r2SCAN meta-GGA predicts that LiAc(CO3)2 (C2/c) has an electron density-of-states effective mass of 4.6 m₀, an effective density of states in the conduction band at room temperature of 2.5e+20 cm^-3, an energy of the next conduction band above the lowest one of 0.00 eV, a hole effective mass of 8.0 m₀, a density-of-states mass md* for holes of 12 m₀ and a Nv at room temperature of 1e+21 cm^-3. r2SCAN meta-GGA gives NaSF5 (Pnma) an electron density-of-states effective mass of 9.5 m₀, an effective density of states in the conduction band at room temperature of 7.3e+20 cm^-3, an energy of the next conduction band above the lowest one of 0.00 eV, a hole effective mass of 11 m₀, a density-of-states mass md* for holes of 16 m₀ and a Nv at room temperature of 1.6e+21 cm^-3. r²SCAN+rVV10 gives CsPdH (Cmcm) an electron density-of-states effective mass of 1.8 m₀, an effective density of states in the conduction band at room temperature of 5.9e+19 cm^-3, an energy of the next conduction band above the lowest one of 1.38 eV, a hole effective mass of 1.7 m₀, a density-of-states mass md* for holes of 13 m₀ and a Nv at room temperature of 1.2e+21 cm^-3. r²SCAN+rVV10 gives AuRuF6 (C2/m) an electron density-of-states effective mass of 11 m₀, an effective density of states in the conduction band at room temperature of 9.2e+20 cm^-3, an E(next same-spin CB) − E(lowest CB) of 0.04 eV, a hole effective mass of 2.3 m₀, a density-of-states mass md* for holes of 4.0 m₀ and a Nv at room temperature of 2e+20 cm^-3. r²SCAN+U predicts that MgCo4O8 (C2/m) has an electron density-of-states effective mass of 9.5 m₀, an effective density of states in the conduction band at room temperature of 7.3e+20 cm^-3, an E(next same-spin CB) − E(lowest CB) of 0.00 eV, a hole effective mass of 3.9 m₀, a density-of-states mass md* for holes of 5.2 m₀ and a Nv at room temperature of 3e+20 cm^-3. r2SCAN meta-GGA gives RbZn4Sb3O12 (R3) an electron density-of-states effective mass of 0.28 m₀, an effective density of states in the conduction band at room temperature of 3.8e+18 cm^-3, an energy of the next conduction band above the lowest one of 2.89 eV, a hole effective mass of 8.1 m₀, a density-of-states mass md* for holes of 18 m₀ and a Nv at room temperature of 2e+21 cm^-3. r²SCAN+rVV10 gives Tl3CeBi2S6 (C2/m) an electron density-of-states effective mass of 0.22 m₀, an effective density of states in the conduction band at room temperature of 2.6e+18 cm^-3, an E(next same-spin CB) − E(lowest CB) of 0.72 eV, an absolute energy difference between the majority- and minority-spin conduction band edges of 0.03 eV, a density-of-states mass md* for holes of 20 m₀ and a Nv at room temperature of 2.3e+21 cm^-3. r2SCAN meta-GGA gives SrLaScO4 (Cmc2_1) an electron density-of-states effective mass of 1.2 m₀, an effective density of states in the conduction band at room temperature of 3.3e+19 cm^-3, an energy of the next conduction band above the lowest one of 0.20 eV, a hole effective mass of 1.5 m₀, a density-of-states mass md* for holes of 2.5 m₀ and a Nv at room temperature of 9.9e+19 cm^-3. r²SCAN+U gives CoCr2Ti3(PO4)6 (P1) an electron density-of-states effective mass of 10 m₀, an effective density of states in the conduction band at room temperature of 7.9e+20 cm^-3, an E(next same-spin CB) − E(lowest CB) of 0.05 eV, an absolute energy difference between the majority- and minority-spin conduction band edges of 0.02 eV, a hole effective mass of 13 m₀ and a density-of-states mass md* for holes of 7.9 m₀. r²SCAN+rVV10 gives Na3PmCl6 (R3) an electron density-of-states effective mass of 10 m₀, an effective density of states in the conduction band at room temperature of 7.9e+20 cm^-3, an energy of the next conduction band above the lowest one of 0.02 eV, a hole effective mass of 8.8 m₀, a density-of-states mass md* for holes of 10 m₀ and a Nv at room temperature of 7.9e+20 cm^-3. r2SCAN meta-GGA gives NpNF (Pmmn) an electron density-of-states effective mass of 14 m₀, an effective density of states in the conduction band at room temperature of 1.3e+21 cm^-3, an E(next same-spin CB) − E(lowest CB) of 0.00 eV, an absolute energy difference between the majority- and minority-spin conduction band edges of 0.86 eV, a hole effective mass of 1.3 m₀ and a density-of-states mass md* for holes of 1.5 m₀. r2SCAN meta-GGA predicts that Na4InIr3S8 (R-3m) has an electron density-of-states effective mass of 1.1 m₀, an effective density of states in the conduction band at room temperature of 3e+19 cm^-3, an energy of the next conduction band above the lowest one of 0.09 eV, a hole effective mass of 1.8 m₀, a density-of-states mass md* for holes of 4.4 m₀ and a Nv at room temperature of 2.3e+20 cm^-3. r²SCAN+U predicts that ordered Hf0.5Ti0.5F3 (R-3m) has an electron density-of-states effective mass of 2.0 m₀, an effective density of states in the conduction band at room temperature of 7.2e+19 cm^-3, an E(next same-spin CB) − E(lowest CB) of 0.23 eV, a hole effective mass of 16 m₀, a density-of-states mass md* for holes of 21 m₀ and a Nv at room temperature of 2.3e+21 cm^-3. r²SCAN+U gives NaMoSiO5 (C2/c) an electron density-of-states effective mass of 1.9 m₀, an effective density of states in the conduction band at room temperature of 6.4e+19 cm^-3, an E(next same-spin CB) − E(lowest CB) of 0.00 eV, an absolute energy difference between the majority- and minority-spin conduction band edges of 0.74 eV, a hole effective mass of 1.5 m₀ and a density-of-states mass md* for holes of 1.5 m₀. r2SCAN meta-GGA predicts that Zn2B2O5 (P-1) has an electron density-of-states effective mass of 0.44 m₀, an effective density of states in the conduction band at room temperature of 7.4e+18 cm^-3, an energy of the next conduction band above the lowest one of 1.90 eV, a hole effective mass of 6.2 m₀, a density-of-states mass md* for holes of 16 m₀ and a Nv at room temperature of 1.5e+21 cm^-3. r²SCAN+rVV10 gives C16H30NiO6 (P-1) an electron density-of-states effective mass of 8.0 m₀, an effective density of states in the conduction band at room temperature of 5.7e+20 cm^-3, an E(next same-spin CB) − E(lowest CB) of 0.02 eV, an absolute energy difference between the majority- and minority-spin conduction band edges of 0.02 eV, a density-of-states mass md* for holes of 12 m₀ and a Nv at room temperature of 1.1e+21 cm^-3.